## rhombohedral Y₂SnC [R3̄m]
DFT-r2SCAN results
hull distance: 73 meV/atom
atomization energy per atom: 5.44 eV atom⁻¹
electronic DOS g(E_F): 0.27 per eV per atom
Sommerfeld parameter γ from the bare DOS at E_F: 2.52 mJ/(mol K²)
volumetric mass density: 5.70 g/cm3
ΔE_f with SOC: -0.662 eV atom⁻¹

## TiAs2 [C2/m]
DFT-r2SCAN results
hull distance: 56 meV/atom
atomization energy per atom: 4.13 eV atom⁻¹
electronic DOS g(E_F): 0.33 per eV per atom
Sommerfeld parameter γ from the bare DOS at E_F: 2.37 mJ/(mol K²)
volumetric mass density: 6.26 g/cm3

## tetragonal YRu₂IrB [P4/mmm]
DFT-r2SCAN results
hull distance: 79 meV/atom
atomization energy per atom: 6.50 eV atom⁻¹
electronic DOS g(E_F): 0.54 per eV per atom
Sommerfeld parameter γ from the bare DOS at E_F: 6.35 mJ/(mol K²)
volumetric mass density: 11.23 g/cm3
ΔE_f with SOC: -0.485 eV atom⁻¹

## monoclinic Cs₅BaBr₆ [C2/m]
r2SCAN+rVV10 results
hull distance: 80 meV/atom
atomization energy per atom: 3.21 eV atom⁻¹
electronic DOS g(E_F): 0.36 per eV per atom
Sommerfeld parameter γ from the bare DOS at E_F: 10.2 mJ/(mol K²)
volumetric mass density: 3.92 g/cm3

## cubic MnZr₄S₈ [F4̄3m]
DFT-r2SCAN results
hull distance: 14 meV/atom
atomization energy per atom: 5.52 eV atom⁻¹
electronic DOS g(E_F): 0.52 per eV per atom
Sommerfeld parameter γ from the bare DOS at E_F: 15.7 mJ/(mol K²)
volumetric mass density: 3.83 g/cm3

## hexagonal YMg₃Cu₃ [P6₃/m]
DFT-r2SCAN results
hull distance: 59 meV/atom
atomization energy per atom: 3.10 eV atom⁻¹
electronic DOS g(E_F): 0.44 per eV per atom
Sommerfeld parameter γ from the bare DOS at E_F: 7.21 mJ/(mol K²)
volumetric mass density: 4.53 g/cm3

## Ba8Ni2Ag [C2/m]
DFT-r2SCAN results
hull distance: 93 meV/atom
atomization energy per atom: 2.55 eV atom⁻¹
electronic DOS g(E_F): 0.68 per eV per atom
Sommerfeld parameter γ from the bare DOS at E_F: 17.6 mJ/(mol K²)
volumetric mass density: 4.06 g/cm3

## monoclinic SrInSi [C2/m]
DFT-r2SCAN results
hull distance: 54 meV/atom
atomization energy per atom: 3.42 eV atom⁻¹
electronic DOS g(E_F): 0.34 per eV per atom
Sommerfeld parameter γ from the bare DOS at E_F: 2.40 mJ/(mol K²)
volumetric mass density: 4.84 g/cm3